crystal & space group & system & theory & median vg (heat carriers, highest-κ direction) [km s⁻¹] & median relaxation time of heat-carrying phonons along the highest-κ direction [ps] \\
\hline
AuAsSe & Pca21 & at 300 kelvin & r2SCAN+rVV10 & 1.7 & 33 \\
FeRh2Se4 & C2/m & at 300 K & r²SCAN & 1.9 & 4.7 \\
EuRbO2 & R-3m & at 300 kelvin & r²SCAN & 1.8 & 7.6 \\